Calculations on tetragonal CuHfSiAs (P4/nmm, #129) with MACE-MPA-0 (machine-learned potential) yield a conventional cell volume of 128.1 Å³ and a number of formula units Z of 2.
With PET-OMat-S (machine-learned potential), we obtain for Al3Co (Pm-3m) a conventional cell volume (4 atoms) of 54.34 Å³.
With DFT-r2SCAN, we obtain for monoclinic Ta3AmO9 (P2_1/m, #11) a conventional cell volume of 334.1 Å³ and a number of formula units Z of 2.
Calculations on ZrPd2Zn3 (P4mm) with MACE-MPA-0 (machine-learned potential) yield a conventional cell volume (6 atoms) of 95.65 Å³.
With DFT-r2SCAN, we obtain for Cs2Te3 (Cmc21) a conventional cell volume of 934.8 Å³ and a number of formula units Z of 4.
Calculations on orthorhombic In2CoNi2Pd (Cmmm, #65) with DFT-r2SCAN yield a conventional cell volume of 204.7 Å³ and a number of formula units Z of 2.
Calculations on tetragonal SbBN2 (P-4m2, #115) with DFT-PBE (remark: doubtful: it relaxed to a cell whose proportions differ from the given one's by over 8%) yield a conventional cell volume (4 atoms) of 43.79 Å³.
Calculations on orthorhombic SnHgS (Cmcm, #63) with rev-vdW-DF2 yield a conventional cell volume of 321.1 Å³ and a number of atoms in the cell of 12.
With DFT-PBEsol, we obtain for tetragonal AgCuCl2 (P-4m2, #115) a conventional cell volume of 86.33 Å³, a number of formula units Z of 1 and a volume per atom of 21.58 Å³.
With vdW-DF2, we obtain for tetragonal RbKH2F4 (I422, #97) a conventional cell volume (16 atoms) of 240.4 Å³.
With r²SCAN+rVV10, we obtain for Mn4Si7 (P-4c2) a conventional cell volume (44 atoms) of 510.0 Å³.
Calculations on Cs2Se3 (Cmc21) with DFT (LDA) yield a conventional cell volume (20 atoms) of 665.4 Å³.
With optB88-vdW, we obtain for trigonal InBNP (P3m1, #156) a conventional cell volume of 67.78 Å³, a number of formula units Z of 1 and a volume per atom of 16.94 Å³.
With DFT-r2SCAN, we obtain for tetragonal In3Rh2Ru (P4/mmm, #123) a conventional cell volume (6 atoms) of 98.95 Å³.
Calculations on monoclinic AlCuTe2 (Pm, #6) with r²SCAN+D3(BJ) yield a conventional cell volume (Z = 1) of 104.7 Å³.
Calculations on cubic AgHfF6 (Fm-3m, #225) with PET-MAD-S 1.6 (machine-learned potential) yield a conventional cell volume (32 atoms) of 592.0 Å³ and a volume per atom of 18.50 Å³.
Calculations on rhombohedral In6AuAg2Ni3Pd3 (R3, #146) with PET-OMat-S (machine-learned potential) yield a conventional cell volume (hexagonal axes, Z = 3) of 840.8 Å³ and a volume per atom of 18.68 Å³.
Calculations on monoclinic AgPt5 (Pm, #6) with EAM (force field) yield a conventional cell volume (6 atoms) of 91.47 Å³ and a volume per atom of 15.24 Å³.
With DFT-r2SCAN, we obtain for icosahedral boron arsenide (B6As) a conventional cell volume (hexagonal axes) of 387.9 Å³ and a number of formula units Z of 6.
Calculations on monoclinic SrBa3B8O16 (P2, #3) with DFT-r2SCAN yield a conventional cell volume of 381.9 Å³, a number of formula units Z of 1 and a volume per atom of 13.64 Å³.
Calculations on TiO2(B) with DFT-r2SCAN yield a conventional cell volume of 285.5 Å³ and a number of formula units Z of 8.
Calculations on hexagonal ZnBaOTe (P6_3mc, #186) with r²SCAN+rVV10 yield a conventional cell volume of 203.4 Å³ and a number of atoms in the cell of 8.
With DFT-PBEsol, we obtain for LaScP (I4/mmm) a conventional cell volume (12 atoms) of 271.1 Å³.
Calculations on Ca4SbSe2Cl (I4/mmm) with DFT-HSE06 yield a conventional cell volume (16 atoms) of 445.8 Å³.